Calculated properties

## CrRh2O6 (P42/mnm, tetragonal)
HSE results
calculated spin-resolved band gap (one channel): 2.76 eV

## CaZr2F10 (C2/c, monoclinic)
r²SCAN results
elastic tensor component C11: 88.2 GPa
elastic tensor component C12: 25.9 GPa
elastic tensor component C13: 55.1 GPa
elastic tensor component C22: 61.4 GPa
elastic tensor component C23: 36.2 GPa
elastic tensor component C33: 84.5 GPa